Crystal & Space group & Theory & Result \\
\hline
LaPdGa2 & #65 & PET-OMAD-S (machine-learned potential) & unit cell volume 331.8 Å³; number of formula units Z 4 \\
Ge2AsP & #109 & GGA-PBEsol & unit cell volume 298.4 Å³; number of formula units Z 4; volume per atom 18.65 Å³ \\
Li5BaCd & P4/mmm & r2SCAN+rVV10 & volume of the unit cell 179.6 Å³; number of atoms in the cell 7 \\
Sc3Ag4Al4 & #71 & r²SCAN & volume of the conventional unit cell (22 atoms) 403.9 Å³ \\
Pb2PoSe & #166 & r2SCAN+rVV10 & cell volume V (hexagonal axes, Z = 3) 388.9 Å³ \\
BaCu(SO4)2 & #2 & r2SCAN+U & cell volume 152.6 Å³; number of formula units Z 1 \\
Bi7AlGe8Te20 & #156 & r2SCAN+D4 & unit cell volume (Z = 1) 1119 Å³ \\
HgIBr & #7 & r2SCAN+D4 & cell volume V (Z = 2) 220.9 Å³ \\
Ti2RhNiAg2Al2 & #42 & GGA-PBEsol & cell volume V (64 atoms) 948.6 Å³ \\
MgZn2O3 & #36 & GGA-PBEsol & unit cell volume 283.5 Å³; number of formula units Z 4; volume per atom 11.81 Å³ \\
Ni4Al5 & #2 & HSE06 & unit cell volume 111.6 Å³; number of atoms in the cell 9 \\
VRuSi & #194 & r²SCAN & unit cell volume (Z = 2) 77.82 Å³ \\
CsKPO3F & #62 & r²SCAN & unit-cell volume 511.0 Å³; number of atoms in the cell 28; volume per atom 18.25 Å³ \\
Y4ScSb5 & #87 & MACE-MPA-0 (machine-learned potential) & unit cell volume 583.3 Å³; number of atoms in the cell 20 \\
ferroelectric LiNbO3 & #161 & r²SCAN & volume of the conventional unit cell (hexagonal axes, Z = 6) 323.6 Å³; volume per atom 10.79 Å³ \\
La2Cu2Te & #166 & r²SCAN & volume of the unit cell (hexagonal axes) 396.1 Å³; number of atoms in the cell 15 \\